crystal	symmetry	functional	remark	result
RbTlFe2I8	C2/m	r²SCAN+U+rVV10	-	volume of the unit cell 1034 Å³; number of formula units Z 2; volume per atom 43.10 Å³
In	Fm-3m	SevenNet-0 (machine-learned potential)	-	volume of the unit cell (4 atoms) 110.6 Å³; volume per atom 27.66 Å³
Ca₃La₆BC₂Sn₃	C2/m	MACE-MPA-0 (machine-learned potential)	-	volume of the unit cell (30 atoms) 827.0 Å³
Au₆Ag₂Zn₃	C2/m	rVV10+SOC	-	volume of the unit cell (Z = 2) 381.3 Å³; volume per atom 17.33 Å³
LaY₅Sc₂O₁₂	P1	DFT-HSE06	-	volume of the unit cell (20 atoms) 287.8 Å³
HfIr₂Pt	Cmmm	DFT-r2SCAN	-	volume of the unit cell 124.0 Å³; number of formula units Z 2; volume per atom 15.50 Å³
NbTa₂CN₂	P6̄m2	DFT-r2SCAN	-	volume of the unit cell (6 atoms) 66.06 Å³
CdGa₄Bi₄Se	R3m	PET-OMAD-S (machine-learned potential)	-	volume of the unit cell (hexagonal axes, Z = 3) 929.4 Å³
Ba₂ZnF₆	I4/mmm	SevenNet-l3i5 (machine-learned potential)	-	volume of the unit cell 287.5 Å³; number of atoms in the cell 18
elemental silver	I4/mmm	GFN1-xTB (tight binding)	-	volume of the unit cell 38.21 Å³; number of atoms in the cell 2
Ca₈Pd₃Au	P422	DFT (LDA)	-	volume of the unit cell 304.5 Å³; number of atoms in the cell 12
Ba₃SiS₃O₂	Cmm2	DFT-r2SCAN	-	volume of the unit cell 461.6 Å³; number of atoms in the cell 18
ScTaS4	P2/m	rVV10	-	volume of the unit cell (Z = 1) 128.9 Å³; volume per atom 21.48 Å³
V₃N	P6̄m2	MACE-MPA-0 (machine-learned potential)	-	volume of the unit cell (Z = 1) 46.38 Å³
gallium	Cmce	DFT-PBE	-	volume of the unit cell 162.4 Å³; number of atoms in the cell 8
ScIn₂BN₄	P3m1	DFT-PBEsol	-	volume of the unit cell (Z = 1) 103.8 Å³
Pb₄CGe₃	P4̄m2	r²SCAN+rVV10+SOC	-	volume of the unit cell (Z = 1) 221.9 Å³
Na₂TlTaSe₄	I4̄2m	r²SCAN+D3(BJ)-ATM	-	volume of the unit cell 435.6 Å³; number of formula units Z 2; volume per atom 27.22 Å³
SrHgO₂	R3̄m	DFT-PBE	-	volume of the unit cell (hexagonal axes) 257.2 Å³; number of formula units Z 3; volume per atom 21.43 Å³
MgLu₂SiO₆	R3̄	DFT-r2SCAN	-	volume of the unit cell (hexagonal axes) 302.5 Å³; number of atoms in the cell 30
Mg₅Bi	R32	DFT-r2SCAN	-	volume of the unit cell (hexagonal axes, Z = 3) 429.3 Å³
W₅VN₆	P6̄m2	MACE-MPA-0 (machine-learned potential)	-	volume of the unit cell 115.9 Å³; number of atoms in the cell 12
NaLaBe₄N₄	I422	DFT-r2SCAN	-	volume of the unit cell (20 atoms) 221.0 Å³
WMoTe4	P-6m2	optB88-vdW	-	volume of the unit cell 161.2 Å³; number of atoms in the cell 6
C19H11Br2NO	P-1	r²SCAN+rVV10	-	volume of the unit cell (Z = 2) 750.7 Å³
Cs₂PdSe₈	I4₁/acd	LAK	-	volume of the unit cell (88 atoms) 3140 Å³; volume per atom 35.68 Å³
CuZrN₂	P3m1	DFT-PBEsol	-	volume of the unit cell (Z = 1) 46.69 Å³; volume per atom 11.67 Å³
SnTiSe₂Te₂	P2/m	optB88-vdW	-	volume of the unit cell 174.1 Å³; number of atoms in the cell 6
Cu₂Co	P3̄m1	HSE12	doubtful	volume of the unit cell 75.18 Å³; number of formula units Z 2
CdZnTe2	P3m1	DFT (LDA)	-	volume of the unit cell 121.4 Å³; number of atoms in the cell 4
K₃Cu₂NiF₉	P4/mmm	PBE+U	-	volume of the unit cell 203.7 Å³; number of atoms in the cell 15
W₂Ru₅	R3̄m	DFT-r2SCAN	-	volume of the unit cell (hexagonal axes, Z = 3) 300.0 Å³